First-principles data

r2SCAN gives ordered Sr$_{0.25}$Ca$_{0.75}$Zn [#123] a σ$_{abs}$/V for a small spherical nanoparticle in water at λ = 400–700 nm of 33 μm²/μm³ and a σ$_{abs}$/V for a small spherical nanoparticle in water at λ = 700–1350 nm of 7.8 μm²/μm³.
r2SCAN predicts that Mn$_2$CrGa [#123] has a real dielectric function ε$_1$(633 nm) of -1.1 and an imaginary dielectric function ε$_2$(633 nm) of 15.